First-principles data

Formula & Space group & Case & Theory & Remark & Result \\
\hline
tetragonal CoCu2Ba2O2Se2 & I4/mmm & - & DFT-r2SCAN & - & max. atomic spin moment ms 2.424 Bohr magnetons \\
rhombohedral TcSc3K3O8 & R-3m & - & DFT-r2SCAN & - & E_above_hull 0.0 meV atom⁻¹; atomization energy per atom 5.70 eV/atom; theoretical density 3.71 g/cm^3 \\
trigonal Ga3InP3Sb & P3m1 & - & PET-MAD-S 1.6 (machine-learned potential) & without LO-TO splitting & highest Γ-point phonon frequency 376 1/cm \\
Cr4V2O9 & P-3c1 & - & r2SCAN+U shifted to the HSE06 gap & - & ordinary refractive index at 589 nm 2.38; real part of the refractive index for E ∥ c at 589 nm 2.41 \\
monoclinic Pt2CdSi2 & C2/m & - & DFT-r2SCAN & - & electronic DOS in a window of about ±0.2 eV centered on the Fermi energy 0.306 states/eV per atom \\
monoclinic Ti4GeSb7 & Pm & - & DFT-r2SCAN & - & D(EF) with spin-orbit interaction 0.36 per eV per atom \\
monoclinic Gd4B4O11F2 & C2/c & at 300 K & DFT-r2SCAN & - & κph 1.8 W/m·K; isotopically pure lattice thermal conductivity 1.8 W/m·K; polycrystalline lattice thermal conductivity (100 nm grain size) 1.5 W/m·K; thermal diffusivity α (lattice only) 0.68 mm²/s; isochoric volumetric heat capacity 2.65 MJ/(m³ K); heat-capacity-weighted anharmonic linewidth-to-frequency ratio in percent 2.9 \\
monoclinic silver indium tungstate (AgInW2O8) & P2/c & neutral vacancy on the W sublattice (V_W), W-rich & DFT-r2SCAN & - & E_form 13.08 eV \\
monoclinic PdGeSeS2 & C2/m & Al replacing Ge (Al_Ge), in the growth that favours it most & r2SCAN+rVV10 with HSE06 band edges & - & formation energy (EF = Eg/2) 0.71 eV \\
GaAs0.375P0.625/Al0.5625Ga0.4375As0.0625P0.9375 on GaP(001) & - & - & HSE06 + spin-orbit coupling & - & conduction-band offset (second layer minus the first layer) -0.324 eV; valence-band offset (first layer minus the second layer) 0.579 eV; calculated band gap Eg of the first layer 1.890 eV; calculated band gap Eg of the second layer 2.145 eV \\
spinel manganese ferrite & - & - & DFT-r2SCAN & - & G_iso 62.6 GPa; Young's modulus of a randomly oriented polycrystal 167 GPa; isotropic Poisson's ratio 0.337; elastic stiffness constant C11 227 GPa; elastic stiffness constant C33 227 GPa; elastic stiffness constant C44 82.7 GPa \\
triclinic MoO5S & P-1 & - & r2SCAN+U & - & vibrational free energy at 50 K 92 meV atom⁻¹; vibrational free energy at 100 K 90 meV atom⁻¹; vibrational free energy at 200 K 82 meV atom⁻¹; vibrational free energy at 298 K 68 meV atom⁻¹; vibrational free energy at 600 K -6 meV atom⁻¹; vibrational free energy at 1000 K -156 meV atom⁻¹ \\